Computed values

- Ba3BiN(10-11) surface in P6_3/mmc, top layer a half layer of N, then 2 Ba, from the bulk band edges: hybrid DFT (HSE06) surface electron affinity (EA) 1.1 eV